paramontroseite VO2 (Pnma), -2% biaxial strain in the (001) plane
functional: PBEsol+DMFT
Sommerfeld coefficient γ: 27.324 mJ/(mol K²)

VSiGe (P3_112)
functional: PBEsol+DMFT
Sommerfeld coefficient γ: 7.221 mJ/(mol K²)

zinc-blende manganese mononitride (MnN) (F-43m)
functional: PBEsol+DMFT
Sommerfeld coefficient γ: 8.946 mJ/(mol K²)

CoAl2 (Fm-3m), on the lattice of PtAl2
functional: PBEsol+DMFT
Sommerfeld coefficient γ: 6.765 mJ/(mol K²)

RhCo3Pt2(10-10) surface (P-3m1), slab thickness = 4.6 Å
functional: PBEsol+DMFT
Sommerfeld coefficient γ: 167.94 mJ/(mol K²)

CuNi (P-6m2), 3/3 SL
functional: PBEsol+DMFT
Sommerfeld coefficient γ: 20.14 mJ/(mol K²)

YPt2Ni (P4/mmm)
functional: PBEsol+DMFT
Sommerfeld coefficient γ: 18.804 mJ/(mol K²)

CrMn2C (Cmcm)
functional: PBEsol+DMFT
Sommerfeld coefficient γ: 14.324 mJ/(mol K²)

Li2LaNi (Cmcm)
functional: PBEsol+DMFT
Sommerfeld coefficient γ: 7.172 mJ/(mol K²)

CoNiAl (P3m1)
functional: PBEsol+DMFT
Sommerfeld coefficient γ: 28.005 mJ/(mol K²)

CaMgNi4 (F-43m)
functional: PBEsol+DMFT
Sommerfeld coefficient γ: 29.310 mJ/(mol K²)

Nb6IrCo (I4/mmm)
functional: PBEsol+DMFT
Sommerfeld coefficient γ: 23.112 mJ/(mol K²)